Simulation summary

triclinic AlGa6As5Sb2 (P1, #1), substitutional Se impurity at the Sb site (next to 3 Al and 1 Ga), 1 in every 6 substituted / HSE06 / computed widest gap near the Fermi level 0.551 eV / computed gap between filled and empty levels 0.000 eV
GeS2 (P42/nmc), Pb substituting for Ge, 1 in 18 / r2SCAN+D3(BJ) / computed widest gap near the Fermi level 1.108 eV / computed gap between filled and empty levels 1.108 eV [experiment: undoped GeS2 (phase not stated): band gap 3.4 eV]
monoclinic BeAs2 (P21/c, #14), neutral vacant As site (site 1 of 4), 48-atom supercell / HSE06 / computed widest gap near the Fermi level 0.529 eV / computed gap between filled and empty levels 0.000 eV
monoclinic IrCs3F6 (C2/m, #12), substitutional Ba impurity at the Cs site (6-fold site), 1 in every 9 substituted / r2SCAN / computed widest gap near the Fermi level 1.886 eV / computed gap between filled and empty levels 1.886 eV